{"compound": "La₄RhSn₈", "space_group": "Pmm2", "method": "DFT-r2SCAN", "unit-cell volume (Z = 1) [Å³]": 370.9}
{"compound": "Cs₂KInF₄", "space_group": "Cm", "method": "DFT-r2SCAN", "cell volume (Z = 2) [Å³]": 398.5}
{"compound": "NbIrSi", "space_group": "F4̄3m", "method": "r2SCAN+rVV10", "unit cell volume (12 atoms) [Å³]": 206.2, "volume per atom [Å³]": 17.18}
{"compound": "A15 Nb₃Sb", "method": "DFT-PBE", "volume of the conventional unit cell [Å³]": 149.8, "number of formula units Z": 2, "volume per atom [Å³]": 18.72}
{"compound": "WMoTe₄", "space_group": "P6̄m2", "method": "rVV10", "unit cell volume [Å³]": 159.6, "number of formula units Z": 1, "volume per atom [Å³]": 26.61}
{"compound": "Ba₂Ni₃", "space_group": "P3̄m1", "method": "HISS", "conventional cell volume [Å³]": 139.0, "number of formula units Z": 1, "volume per atom [Å³]": 27.80}
{"compound": "W₂CuAl₅", "space_group": "P4/mmm", "method": "EAM (force field)", "cell volume [Å³]": 129.3, "number of atoms in the cell": 8}
{"compound": "BiFeO₄", "space_group": "I4₁md", "method": "r2SCAN+U", "unit cell volume [Å³]": 291.4, "number of atoms in the cell": 24}
{"compound": "CsSbSe₂", "space_group": "P2₁/c", "method": "BEEF-vdW", "cell volume [Å³]": 635.0, "number of atoms in the cell": 16, "volume per atom [Å³]": 39.69}
{"compound": "sidorenkite (sodium manganese carbonophosphate)", "method": "r2SCAN+U", "unit cell volume (Z = 2) [Å³]": 308.6}
{"compound": "columbite calcium metaniobate", "method": "rev-vdW-DF2", "unit cell volume (Z = 4) [Å³]": 454.0}
{"compound": "TlFe(SeO₄)₂", "space_group": "P321", "method": "r2SCAN+U", "volume of the unit cell (Z = 1) [Å³]": 189.1, "volume per atom [Å³]": 15.76}
{"compound": "ZrNb₂C₂", "space_group": "R3̄m", "method": "DFT-PBEsol", "volume of the unit cell (hexagonal axes) [Å³]": 200.7, "number of atoms in the cell": 15}
{"compound": "RbPbBiFe₂S₆", "space_group": "C2/m", "method": "DFT-r2SCAN", "unit-cell volume (44 atoms) [Å³]": 1059}
{"compound": "ZrSiNbN₃", "space_group": "P3m1", "method": "DFT-PBEsol", "unit-cell volume [Å³]": 59.64, "number of formula units Z": 1}
{"compound": "Sr₂HfO₄", "space_group": "Pbam", "method": "DFT-HSE06", "volume of the unit cell (Z = 2) [Å³]": 207.6}
{"compound": "BaRu₃Cu₂", "space_group": "P6/mmm", "method": "DFT-r2SCAN", "conventional cell volume [Å³]": 103.1, "number of formula units Z": 1}
{"compound": "MgCuP", "space_group": "F4̄3m", "method": "DFT-r2SCAN", "volume of the unit cell [Å³]": 194.8, "number of formula units Z": 4}
{"compound": "Sr₂HfZrO₆", "space_group": "P4/mmm", "method": "SevenNet-l3i5+D3(BJ) (machine-learned potential)", "unit cell volume [Å³]": 142.6, "number of formula units Z": 1}
{"compound": "HfZrRu2P2", "space_group": "P-4m2", "method": "DFT-HSE06", "volume of the conventional unit cell [Å³]": 104.1, "number of formula units Z": 1}
{"compound": "SrZrF6", "space_group": "Fm-3m", "method": "DFT-HSE06", "cell volume V (Z = 4) [Å³]": 699.2}
{"compound": "Ca3Cd2P4", "space_group": "C2/m", "method": "SevenNet-0 (machine-learned potential)", "unit-cell volume [Å³]": 408.7, "number of formula units Z": 2, "volume per atom [Å³]": 22.70}
{"compound": "potassium tin trichloride (KSnCl₃)", "space_group": "R3c", "method": "r2SCAN+rVV10", "unit cell volume (hexagonal axes) [Å³]": 917.4, "number of atoms in the cell": 30}
{"compound": "PdRu₆", "space_group": "R3̄m", "method": "r2SCAN+rVV10", "unit cell volume (hexagonal axes) [Å³]": 285.9, "number of formula units Z": 3}